Calculated properties

TaAgCu$_4$ (F$\bar{4}$3m, cubic) | HSE | cell volume V 322.4 Å³ | number of atoms in the cell 24 | volume per atom 13.44 Å³
Ti$_6$CN$_2$O$_3$ (C2/m, monoclinic) | r²SCAN | volume of the unit cell 234.8 Å³ | number of formula units Z 2 | volume per atom 9.782 Å³
Cr$_2$W$_3$O$_{12}$ (Pbcn, orthorhombic) | r²SCAN | unit-cell volume (68 atoms) 1101 Å³ | volume per atom 16.19 Å³
Ca$_2$ScNbO$_6$ (Fm$\bar{3}$m, cubic) | r²SCAN | cell volume V 512.8 Å³ | number of formula units Z 4
AgHg$_3$Cl$_8$ (P$\bar{1}$, triclinic) | r2SCAN+rVV10 | cell volume (Z = 1) 309.5 Å³
YRh$_8$ (I4/mmm, tetragonal) | GGA-PBE | cell volume V (18 atoms) 274.7 Å³
RbAgC$_2$ (P4/mmm, tetragonal) | r²SCAN | volume of the conventional unit cell (Z = 1) 106.9 Å³ | volume per atom 26.73 Å³
ordered InTe$_{0.25}$Se$_{0.5}$S$_{0.25}$ (R3m, rhombohedral) | MACE-MPA-0+D3(BJ) (machine-learned potential) | volume of the conventional unit cell (hexagonal axes, 24 atoms) 729.0 Å³
ordered Ag$_2$S$_{0.5}$Te$_{0.5}$ (R$\bar{3}$m, rhombohedral) | r²SCAN | cell volume (hexagonal axes, 18 atoms) 401.3 Å³
Co$_2$AuNiAs$_2$ (P$\bar{6}$2m, hexagonal) | GGA-PBE | unit cell volume (18 atoms) 250.6 Å³
Ba2ZnP2 (Ibam) | r2SCAN+rVV10 | unit cell volume (Z = 4) 564.6 Å³
K2ZnSe2 (Ibam) | TM | unit cell volume (Z = 4) 570.2 Å³